First-principles data

Ni₂FeAl (I4/mmm) by r2SCAN meta-GGA => net moment per formula unit 3.97 μB
RbCdVF₆ (Imma) by r2SCAN meta-GGA => net moment per formula unit 0.00 μB
Be₂GaC (P3̄m1) by r2SCAN meta-GGA => net moment per formula unit 0.00 μB
MgV4Ru5 (P4/mmm) by r2SCAN meta-GGA => net moment per formula unit 1.47 μB
Ru₃Ir₂Co (C2/m) by DFT (PBE) (remark: another spin order may be lower) => net moment per formula unit 0.62 μB
Sr₂GaRuO₆ (I4/m) by r2SCAN meta-GGA => net moment per formula unit 0.00 μB
InPa2S6 (P-3) by r²SCAN+rVV10 => net moment per formula unit 0.00 μB
Pb₂BiO₂(AsO₄) (Cmc2₁) by r2SCAN meta-GGA => net moment per formula unit 0.00 μB
SrMg₃Cd₈Zn₄Te₁₆ (I4̄) by HSEsol => net moment per formula unit 0.00 μB
ThZrO4 (P21) by HSEsol => net moment per formula unit 0.00 μB
Pb3Te2Se (Imm2) by r²SCAN+rVV10 => net moment per formula unit 0.00 μB
Mn2Be4As2Te3 (I-4m2) by r²SCAN+rVV10 => net moment per formula unit 0.00 μB